DFT results

r2SCAN+rVV10 gives orthorhombic Sr2GeS4 [Pnma, orthorhombic] an electron m* (∥ b) of 0.32 m_e, an effective electron mass in the c direction of 0.57 m_e and an electron effective mass me* along the a direction of 2.2 m_e.